1. K2PrIO6 (Fm-3m): DFT (r2SCAN) (remark: 4f levels left out) energy above hull (E_hull) 0.0 meV per atom, D_calc 4.85 g/cm³, formation energy with SOC -1.808 eV/atom
2. CoCu2HoRa2O7 (Pmmm, no. 47): r2SCAN+U (remark: 4f levels left out) energy above hull (E_hull) 32 meV per atom, D_calc 8.38 g/cm³, total mag. moment w/o 4f contribution 0.00 μB per formula unit
3. cobalt manganese oxide (CoMn2O6) (C2/m, no. 12): r2SCAN+U+rVV10 energy above hull (E_hull) 120 meV per atom, D_calc 4.75 g/cm³
4. Sr2CeOsO6 (P21/c): DFT (r2SCAN) energy above hull (E_hull) 52 meV per atom, crystal binding energy relative to isolated atoms 5.97 eV/atom, D_calc 7.04 g/cm³, formation energy with SOC -2.705 eV/atom
5. potassium strontium tin telluride (K2SrSnTe4) (I-42m, no. 121): r2SCAN+rVV10 energy above hull (E_hull) 25 meV per atom, crystal binding energy relative to isolated atoms 3.27 eV/atom, D_calc 4.61 g/cm³, formation energy with SOC -1.110 eV/atom
6. barium neodymium cobalt sulfide (BaNd2CoS5) (I4/mcm, no. 140): DFT (r2SCAN) (remark: 4f levels left out) energy above hull (E_hull) 5 meV per atom, D_calc 5.10 g/cm³, total mag. moment w/o 4f contribution 0.00 μB per formula unit
7. strontium manganese titanium oxide (Sr2MnTiO6) (P4/mmm, no. 123): r2SCAN+U energy above hull (E_hull) 21 meV per atom, D_calc 5.42 g/cm³
8. RbSb2O8P (C2/c, no. 15): DFT (r2SCAN) energy above hull (E_hull) 0.0 meV per atom, crystal binding energy relative to isolated atoms 4.59 eV/atom, D_calc 4.83 g/cm³, formation energy with SOC -1.924 eV/atom